[PBEsol] CsFeP in P4/nmm: energy of formation = -0.49 eV per atom
[PET-MAD-S 1.6 (machine-learned potential)] Ir2RhPt in P4mm: energy of formation = -0.01 eV per atom